Simulation summary

A pair made of substitutional C on the As site and an As-site vacancy (C_As–V_As) in cubic gallium(III) arsenide was studied in HSE06 (remark: v_As can rearrange into a lower defect), where its binding energy (positive if they attract) (Fermi level at the valence band's top) equals 0.95 eV, its binding energy (positive if they attract) (Fermi level at mid-gap) equals 0.52 eV, its binding energy (positive if they attract) (Fermi level at the conduction band's bottom) equals -0.17 eV and its binding energy (positive if they attract) (between neutral defects) equals 1.47 eV.

Within r2SCAN+rVV10, BiI6K2Rb (R3) is found to have a mean Bader basin volume (Rb) of 29.9 Å³, a mean Bader basin volume (K) of 23.2 Å³, a mean Bader basin volume (Bi) of 24.6 Å³ and a mean Bader basin volume (I) of 57.8 Å³.

Ac3Pa2N5S2 (I4/mmm) was studied in r2SCAN shifted to the HSE06 gap with spin–orbit coupling, where its refractive index at 589 nm (across c) equals 2.77 and its refractive index at 589 nm (along c) equals 2.71.

Within r2SCANh, alpha-SnO (P4/nmm) is found to have a theoretical least direct gap of 2.86 eV and a density of 6.27 g/cm³. Experiment gives it a smallest direct gap of 2.5 eV and a density of 6.446 g/cm³ (tetragonal, 273 K).

CoZn4 (I4/m) was studied in r2SCAN, where its plasma frequency equals 5.14 eV, its rms Fermi velocity equals 10.2 ×10⁵ m/s, its resistivity times mean free path equals 21.3 ×10⁻¹⁶ Ω m², its lowest plasma frequency equals 5.06 eV, its highest plasma frequency equals 5.28 eV and its resistivity times mean free path along best axis equals 20.3 ×10⁻¹⁶ Ω m².

Au3In4 (C2/m) was studied in r2SCAN, where its states at Fermi level with spin-orbit coupling equals 0.34 per eV per atom.

aluminium phosphide (AlP) (F-43m) (in the unit cell of AlAs) was studied in B3LYP, where its theoretical band gap equals 3.20 eV. As measured, unstrained AlP (F-43m) has a band gap of 2.42 eV (298 K).

S4Sc2Sr (Pnma) was studied in r2SCAN, where its distance to the next valence band equals 0.08 eV.

Within r2SCAN+rVV10 shifted to the HSE06 gap, Rb2AgBr3 (Pnma) is found to have a refractive index at 589 nm (along a) of 1.78, a refractive index at 589 nm (along b) of 1.80 and a refractive index at 589 nm (along c) of 1.78.

C3Ga3Ta2V4 (C2/c) was studied in r2SCAN, where its mean Bader charge (Ta) equals 1.43 e, its mean Bader charge (V) equals 1.20 e, its mean Bader charge (Ga) equals -0.68 e and its mean Bader charge (C) equals -1.88 e.

Within r2SCAN, rutile stannic oxide (P42/mnm) is found to have a strongest Raman line of 624 cm-1, a strongest Raman line percent of area of 74, a strongest Raman line efficiency of 46 ×10⁻⁹ per cm per sr, a total Raman efficiency of 63 ×10⁻⁹ per cm per sr and a mean electronic permittivity of 4.12. Experimentally, SnO2 (P42/mnm) has an electronic permittivity of 4 (rutile, directional average).

ordered HgS0.125Se0.875 (P3m1) was studied in PET-OMAD-S (machine-learned potential), where its elastic constant C44 equals 11.32 GPa, its Poisson's ratio (Hill average) equals 0.382, its longitudinal speed of sound in a polycrystal equals 2.905 km/s, its transverse speed of sound in a polycrystal equals 1.271 km/s and its elastic Debye temperature equals 140.1 K.

Within r2SCAN, Nb14TaTi (Cmmm) is found to have a formation energy of 0.01 eV per atom.

ordered Hf0.5Ti0.5N (Pmma) (in the unit cell of HfMoN2) was studied in mBEEF, where its density of states within about 0.2 eV of the Fermi level equals 0.419 states/eV per atom.

Within r2SCAN, Au4CaMg2Y (R-3m) is found to have a field gradient Vzz (Mg) of -0.06 ×10²¹ V/m², a field gradient's asymmetry (Mg) of 0.00, a quadrupole coupling size (Mg) of 0.274 MHz and a highest NQR line (Mg) of 0.082 MHz.

A Gd substitutional on Ge in glassy GeO2 (site-averaged) was studied in r2SCAN (remark: the same calculation in HSE06 failed its lab check; a learned potential made the glass), where its transition level above valence band (0/-1) equals 1.36 eV.